Computed values

Calculations on CsRbSbF5 in Cmcm with r2SCAN yield a DOS effective mass m_d* of the conduction band of 2.2 m₀, a N_C (300 K) of 7.9e+19 cm^-3, a splitting between the lowest and second-lowest conduction bands of 0.17 eV, a hole effective mass m_h* of 9.8 m₀, a m*_DOS,h of 7.6 m₀ and an effective density of states for holes at T = 300 K of 5.2e+20 cm^-3.
Calculations on KNa2CuO2 in I4mm with r2SCAN yield a DOS effective mass m_d* of the conduction band of 0.83 m₀, a N_C (300 K) of 1.9e+19 cm^-3, a splitting between the lowest and second-lowest conduction bands of 2.66 eV, a hole effective mass m_h* of 4.0 m₀, a m*_DOS,h of 11 m₀ and an effective density of states for holes at T = 300 K of 9.7e+20 cm^-3.